* Tl2Cu3(SeO3)6 [P-1]: r2SCAN+U phonon mean free path at 50% cumulative lattice thermal conductivity at 300 K (BTE, r2SCAN+U) 18.6 nm, four-phonon contribution to the total scattering rate of heat-carrying phonons at 300 K (BTE, r2SCAN+U) 13.0 %
* LiCmMo2O8 [I-4]: r2SCAN shifted to the HSE06 gap no(589 nm) 2.20, refractive index n in the crystallographic c direction at λ = 589 nm 2.12
* Y8NSe3S3 [R-3m]: r2SCAN electric field gradient Vzz at N -0.06 ×10²¹ V/m², electric field gradient asymmetry η at the nitrogen nucleus 0.00, unsigned quadrupole coupling constant (QCC) of N 0.032 MHz, position of the highest-frequency peak in the nitrogen NQR spectrum 0.024 MHz, electric field gradient Vzz at Se 2.45 ×10²¹ V/m², electric field gradient asymmetry η at the selenium nucleus 0.18
* V4SnO12 [C2]: r2SCAN conduction-band Fröhlich electron–phonon coupling constant 5.92, hole Fröhlich coupling constant 5.19, effective longitudinal optical phonon frequency 72 meV
* magnetoplumbite-type lead hexaaluminate: r2SCAN effective hole mass parallel to the ab plane 1.5 m0
* AlRhRuTi [F-43m], electrons as charge carriers: HSE06 + SOC 900 K Seebeck coefficient when doped to 1e+18 carriers per cubic centimeter 30 μV/K, 900 K Seebeck coefficient when doped to 1e+19 carriers per cubic centimeter -115 μV/K, 900 K Seebeck coefficient when doped to 1e+20 carriers per cubic centimeter -320 μV/K, 900 K Seebeck coefficient when doped to 1e+21 carriers per cubic centimeter -148 μV/K
* La2HfIn9 [P4/mmm]: r2SCAN computed electronic band gap Eg with SOC included 0.00 eV
* ZnMgLaCa [P4mm]: r2SCAN La 5d orbital occupancy per atom 2.8, La 5d-band center vs. EF (occupied states) -1.27 eV, La 4f orbital occupancy per atom 0.1, La 4f-band center vs. EF (occupied states) -0.71 eV, Zn 3d orbital occupancy per atom 10, Zn 3d-band center vs. EF (occupied states) -7.12 eV